GGA-PBEsol run on SrGeF (R-3m) finished: cell volume (hexagonal axes, 18 atoms) = 367.4 Å³
r2SCAN+D3(BJ) run on Te (C2/m) (remark: doubtful: it relaxed to a cell whose proportions differ from the given one's by over 8%) finished: cell volume (6 atoms) = 191.4 Å³
HSE run on Rb₂LiSc₅Ta₂W₆O₃₂ (P2) finished: cell volume (48 atoms) = 605.8 Å³
r²SCAN run on NiGeSe (P2₁/c) finished: cell volume = 200.2 Å³, number of atoms in the cell = 12
SevenNet-0 (machine-learned potential) run on ZrNb₃C₂N₂ (P3m1) finished: cell volume (8 atoms) = 94.90 Å³
SCAN run on cubic perovskite CsMgCl3 (Pm-3m) finished: cell volume (5 atoms) = 129.8 Å³
vdW-DF-cx run on 3C-GaP finished: cell volume = 162.5 Å³, number of atoms in the cell = 8
HSE06+D3 run on WO(PO₄)F (Cmcm) finished: cell volume (32 atoms) = 506.9 Å³, volume per atom = 15.84 Å³
r2SCAN+rVV10 run on Gd₅Y₃O₁₂ (I2₁2₁2₁) finished: cell volume (Z = 4) = 1225 Å³
GGA-PBE run on NbRhSb (Pnma) finished: cell volume (12 atoms) = 215.9 Å³
PET-OMAD-S+D3(BJ) (machine-learned potential) run on ZnBr₂ (P4₂/nmc) finished: cell volume (Z = 2) = 158.4 Å³
r²SCAN run on AlTa₂O₆ (Cmmm) finished: cell volume = 1542 Å³, number of atoms in the cell = 144
GGA-PBEsol run on Li₂CdGeSe₂Te₂ (Fmm2) finished: cell volume (Z = 4) = 866.2 Å³
MACE-MPA-0 (machine-learned potential) run on HfTi₃O₈ (C222) finished: cell volume = 297.5 Å³, number of formula units Z = 2
PET-OMat-S (machine-learned potential) run on LaNiBi (F4̄3m) finished: cell volume = 305.4 Å³, number of atoms in the cell = 12
BLYP run on SrZnPdGe₂ (I4̄m2) finished: cell volume (10 atoms) = 219.4 Å³